BiAsSe3 (space group P21/m), electrons by r2SCAN+SOC (remark: The undoped crystal's own electrons and holes change the coefficient by 10 μV/K or more up to 10¹⁹ per cm³ at 600 K and up to 10²⁰ at 900 K, and the second set's often at heavier doping and lower temperature too. Those values hang on the gap, and on giving electrons and holes the same relaxation time. r2SCAN usually makes a gap too narrow. HSE06 gives these bands a gap of 0.67 eV) → Seebeck coefficient at 300 K and a carrier concentration of 1e+18 cm⁻³ -397 μV K⁻¹, Seebeck coefficient at 300 K and a carrier concentration of 1e+19 cm⁻³ -212 μV K⁻¹, Seebeck coefficient at 300 K and a carrier concentration of 1e+20 cm⁻³ -96 μV K⁻¹, Seebeck coefficient at 300 K and a carrier concentration of 1e+21 cm⁻³ -46 μV K⁻¹
Zn2InTaN4 (zinc indium tantalum nitride) (space group Pmn21), hole transport by HSE06+SOC → Seebeck coefficient at 300 K and a carrier concentration of 1e+18 cm⁻³ 521 μV K⁻¹, Seebeck coefficient at 300 K and a carrier concentration of 1e+19 cm⁻³ 325 μV K⁻¹, Seebeck coefficient at 300 K and a carrier concentration of 1e+20 cm⁻³ 148 μV K⁻¹, Seebeck coefficient at 300 K and a carrier concentration of 1e+21 cm⁻³ 77 μV K⁻¹
CaZnGe (space group P63/mmc), electrons by r2SCAN+SOC (remark: The undoped crystal's own electrons and holes change the coefficient by 10 μV/K or more up to 10²¹ per cm³ at 300 K, up to 10²¹ at 600 K and up to 10²¹ at 900 K, and the second set's often at heavier doping and lower temperature too. Those values hang on the overlap, and on giving electrons and holes the same relaxation time. r2SCAN can close a real gap. HSE06 gives these bands no gap) → Seebeck coefficient at 300 K and a carrier concentration of 1e+18 cm⁻³ -25 μV K⁻¹, Seebeck coefficient at 300 K and a carrier concentration of 1e+19 cm⁻³ -26 μV K⁻¹, Seebeck coefficient at 300 K and a carrier concentration of 1e+20 cm⁻³ -36 μV K⁻¹, Seebeck coefficient at 300 K and a carrier concentration of 1e+21 cm⁻³ -60 μV K⁻¹
AgZn3InS5 (silver zinc indium sulfide) (space group P1), n-type carriers by HSE06+SOC → Seebeck coefficient at 300 K and a carrier concentration of 1e+18 cm⁻³ -290 μV K⁻¹, Seebeck coefficient at 300 K and a carrier concentration of 1e+19 cm⁻³ -118 μV K⁻¹, Seebeck coefficient at 300 K and a carrier concentration of 1e+20 cm⁻³ -31 μV K⁻¹
PbO2 (space group Pnma), holes by r2SCAN+SOC (remark: The undoped crystal's own electrons and holes change the coefficient by 10 μV/K or more up to 10²¹ per cm³ at 300 K, up to 10²¹ at 600 K and up to 10²¹ at 900 K, and the second set's often at heavier doping and lower temperature too. Those values, of which some even have their sign reversed, hang on the overlap, and on giving electrons and holes the same relaxation time. r2SCAN can close a real gap) → Seebeck coefficient at 300 K and a carrier concentration of 1e+18 cm⁻³ -35 μV K⁻¹, Seebeck coefficient at 300 K and a carrier concentration of 1e+19 cm⁻³ -28 μV K⁻¹, Seebeck coefficient at 300 K and a carrier concentration of 1e+20 cm⁻³ 43 μV K⁻¹, Seebeck coefficient at 300 K and a carrier concentration of 1e+21 cm⁻³ 133 μV K⁻¹
rock-salt RbH, hole transport by r2SCAN+SOC → Seebeck coefficient at 300 K and a carrier concentration of 1e+18 cm⁻³ 639 μV K⁻¹, Seebeck coefficient at 300 K and a carrier concentration of 1e+19 cm⁻³ 441 μV K⁻¹, Seebeck coefficient at 300 K and a carrier concentration of 1e+20 cm⁻³ 248 μV K⁻¹, Seebeck coefficient at 300 K and a carrier concentration of 1e+21 cm⁻³ 93 μV K⁻¹
BaCaTe2 (barium calcium telluride) (space group R-3m), n-type carriers by r2SCAN+SOC → Seebeck coefficient at 300 K and a carrier concentration of 1e+18 cm⁻³ -488 μV K⁻¹, Seebeck coefficient at 300 K and a carrier concentration of 1e+19 cm⁻³ -293 μV K⁻¹, Seebeck coefficient at 300 K and a carrier concentration of 1e+20 cm⁻³ -120 μV K⁻¹, Seebeck coefficient at 300 K and a carrier concentration of 1e+21 cm⁻³ -30 μV K⁻¹
SrCuScTe2S (space group Cmcm), hole transport by HSE06+SOC → Seebeck coefficient at 300 K and a carrier concentration of 1e+18 cm⁻³ 388 μV K⁻¹, Seebeck coefficient at 300 K and a carrier concentration of 1e+19 cm⁻³ 204 μV K⁻¹, Seebeck coefficient at 300 K and a carrier concentration of 1e+20 cm⁻³ 93 μV K⁻¹, Seebeck coefficient at 300 K and a carrier concentration of 1e+21 cm⁻³ 23 μV K⁻¹
Ti3O3N2 (space group Cm), electrons by HSE06+SOC → Seebeck coefficient at 300 K and a carrier concentration of 1e+18 cm⁻³ -560 μV K⁻¹, Seebeck coefficient at 300 K and a carrier concentration of 1e+19 cm⁻³ -363 μV K⁻¹, Seebeck coefficient at 300 K and a carrier concentration of 1e+20 cm⁻³ -179 μV K⁻¹, Seebeck coefficient at 300 K and a carrier concentration of 1e+21 cm⁻³ -48 μV K⁻¹
Cd4OS3 (space group Pmn21), n-type carriers by HSE06+SOC → Seebeck coefficient at 300 K and a carrier concentration of 1e+18 cm⁻³ -267 μV K⁻¹, Seebeck coefficient at 300 K and a carrier concentration of 1e+19 cm⁻³ -102 μV K⁻¹, Seebeck coefficient at 300 K and a carrier concentration of 1e+20 cm⁻³ -27 μV K⁻¹
PbS (lead sulfide) (space group Cmcm), n-type carriers by r2SCAN+SOC (remark: The undoped crystal's own electrons and holes change the coefficient by 10 μV/K or more up to 10¹⁸ per cm³ at 900 K, and the second set's often at heavier doping and lower temperature too. Those values hang on the gap, and on giving electrons and holes the same relaxation time. r2SCAN usually makes a gap too narrow. HSE06 gives these bands a gap of 1.29 eV) → Seebeck coefficient at 300 K and a carrier concentration of 1e+18 cm⁻³ -506 μV K⁻¹, Seebeck coefficient at 300 K and a carrier concentration of 1e+19 cm⁻³ -320 μV K⁻¹, Seebeck coefficient at 300 K and a carrier concentration of 1e+20 cm⁻³ -160 μV K⁻¹, Seebeck coefficient at 300 K and a carrier concentration of 1e+21 cm⁻³ -46 μV K⁻¹
KSc2F7 (space group Cmmm), holes by HSE06+SOC (remark: The holes are so heavy that they may hop rather than move in bands, which the calculation assumes) → Seebeck coefficient at 300 K and a carrier concentration of 1e+18 cm⁻³ 804 μV K⁻¹, Seebeck coefficient at 300 K and a carrier concentration of 1e+19 cm⁻³ 606 μV K⁻¹, Seebeck coefficient at 300 K and a carrier concentration of 1e+20 cm⁻³ 408 μV K⁻¹, Seebeck coefficient at 300 K and a carrier concentration of 1e+21 cm⁻³ 219 μV K⁻¹
WMo2Se2S4 (space group P3m1), hole transport by r2SCAN+SOC (remark: The undoped crystal's own electrons and holes change the coefficient by 10 μV/K or more up to 10¹⁹ per cm³ at 900 K, and the second set's often at heavier doping and lower temperature too. Those values hang on the gap, and on giving electrons and holes the same relaxation time. r2SCAN usually makes a gap too narrow. HSE06 gives these bands a gap of 1.08 eV) → Seebeck coefficient at 300 K and a carrier concentration of 1e+18 cm⁻³ 520 μV K⁻¹, Seebeck coefficient at 300 K and a carrier concentration of 1e+19 cm⁻³ 325 μV K⁻¹, Seebeck coefficient at 300 K and a carrier concentration of 1e+20 cm⁻³ 146 μV K⁻¹, Seebeck coefficient at 300 K and a carrier concentration of 1e+21 cm⁻³ 47 μV K⁻¹
α-Bi2O3, hole transport by HSE06+SOC → Seebeck coefficient at 300 K and a carrier concentration of 1e+18 cm⁻³ 579 μV K⁻¹, Seebeck coefficient at 300 K and a carrier concentration of 1e+19 cm⁻³ 382 μV K⁻¹, Seebeck coefficient at 300 K and a carrier concentration of 1e+20 cm⁻³ 193 μV K⁻¹, Seebeck coefficient at 300 K and a carrier concentration of 1e+21 cm⁻³ 66 μV K⁻¹
CuZn3InS5 (space group P1), holes by HSE06+SOC → Seebeck coefficient at 300 K and a carrier concentration of 1e+18 cm⁻³ 541 μV K⁻¹, Seebeck coefficient at 300 K and a carrier concentration of 1e+19 cm⁻³ 347 μV K⁻¹, Seebeck coefficient at 300 K and a carrier concentration of 1e+20 cm⁻³ 178 μV K⁻¹, Seebeck coefficient at 300 K and a carrier concentration of 1e+21 cm⁻³ 70 μV K⁻¹
YAuPb (space group F-43m), holes by HSE06+SOC → Seebeck coefficient at 300 K and a carrier concentration of 1e+18 cm⁻³ -30 μV K⁻¹, Seebeck coefficient at 300 K and a carrier concentration of 1e+19 cm⁻³ -25 μV K⁻¹, Seebeck coefficient at 300 K and a carrier concentration of 1e+20 cm⁻³ 30 μV K⁻¹, Seebeck coefficient at 300 K and a carrier concentration of 1e+21 cm⁻³ 18 μV K⁻¹
In7AlAs8 (indium aluminum arsenide) (space group F-43m), n-type carriers by HSE06+SOC → Seebeck coefficient at 300 K and a carrier concentration of 1e+18 cm⁻³ -124 μV K⁻¹, Seebeck coefficient at 300 K and a carrier concentration of 1e+19 cm⁻³ -38 μV K⁻¹
GaAl2Te3 (gallium aluminum telluride) (space group C2/m), n-type carriers by r2SCAN+SOC → Seebeck coefficient at 300 K and a carrier concentration of 1e+18 cm⁻³ -537 μV K⁻¹, Seebeck coefficient at 300 K and a carrier concentration of 1e+19 cm⁻³ -340 μV K⁻¹, Seebeck coefficient at 300 K and a carrier concentration of 1e+20 cm⁻³ -158 μV K⁻¹, Seebeck coefficient at 300 K and a carrier concentration of 1e+21 cm⁻³ -54 μV K⁻¹
Ca4Bi6O13 (calcium bismuth oxide) (space group Amm2), hole transport by r2SCAN+SOC → Seebeck coefficient at 300 K and a carrier concentration of 1e+18 cm⁻³ 566 μV K⁻¹, Seebeck coefficient at 300 K and a carrier concentration of 1e+19 cm⁻³ 370 μV K⁻¹, Seebeck coefficient at 300 K and a carrier concentration of 1e+20 cm⁻³ 195 μV K⁻¹, Seebeck coefficient at 300 K and a carrier concentration of 1e+21 cm⁻³ 84 μV K⁻¹
monoclinic double perovskite La2MgHfO6, hole transport by r2SCAN+SOC → Seebeck coefficient at 300 K and a carrier concentration of 1e+18 cm⁻³ 697 μV K⁻¹, Seebeck coefficient at 300 K and a carrier concentration of 1e+19 cm⁻³ 499 μV K⁻¹, Seebeck coefficient at 300 K and a carrier concentration of 1e+20 cm⁻³ 304 μV K⁻¹, Seebeck coefficient at 300 K and a carrier concentration of 1e+21 cm⁻³ 136 μV K⁻¹
K4BeP2 (potassium beryllium phosphide) (space group R-3m), hole transport by r2SCAN+SOC → Seebeck coefficient at 300 K and a carrier concentration of 1e+18 cm⁻³ 776 μV K⁻¹, Seebeck coefficient at 300 K and a carrier concentration of 1e+19 cm⁻³ 578 μV K⁻¹, Seebeck coefficient at 300 K and a carrier concentration of 1e+20 cm⁻³ 380 μV K⁻¹, Seebeck coefficient at 300 K and a carrier concentration of 1e+21 cm⁻³ 180 μV K⁻¹
Dion–Jacobson RbNdTa2O7 (space group P4/mmm), hole transport by DFT-HSE06 → Seebeck coefficient at 300 K and a carrier concentration of 1e+18 cm⁻³ 678 μV K⁻¹, Seebeck coefficient at 300 K and a carrier concentration of 1e+19 cm⁻³ 480 μV K⁻¹, Seebeck coefficient at 300 K and a carrier concentration of 1e+20 cm⁻³ 282 μV K⁻¹, Seebeck coefficient at 300 K and a carrier concentration of 1e+21 cm⁻³ 99 μV K⁻¹
BaMgO2 (barium magnesium oxide) (space group P3121), hole transport by HSE06+SOC (remark: The holes are so heavy that they may hop rather than move in bands, which the calculation assumes) → Seebeck coefficient at 300 K and a carrier concentration of 1e+18 cm⁻³ 773 μV K⁻¹, Seebeck coefficient at 300 K and a carrier concentration of 1e+19 cm⁻³ 575 μV K⁻¹, Seebeck coefficient at 300 K and a carrier concentration of 1e+20 cm⁻³ 377 μV K⁻¹, Seebeck coefficient at 300 K and a carrier concentration of 1e+21 cm⁻³ 180 μV K⁻¹
CuCdGaS3 (copper cadmium gallium sulfide) (space group Cm), hole transport by HSE06+SOC → Seebeck coefficient at 300 K and a carrier concentration of 1e+18 cm⁻³ 569 μV K⁻¹, Seebeck coefficient at 300 K and a carrier concentration of 1e+19 cm⁻³ 371 μV K⁻¹, Seebeck coefficient at 300 K and a carrier concentration of 1e+20 cm⁻³ 179 μV K⁻¹, Seebeck coefficient at 300 K and a carrier concentration of 1e+21 cm⁻³ 34 μV K⁻¹